r2SCAN+rVV10 predicts that Sc2BiSb (space group P63/mmc) has an imaginary part of the interband dielectric function at 3 eV of 14 and an imaginary part of the interband dielectric function at 5 eV of 8.1.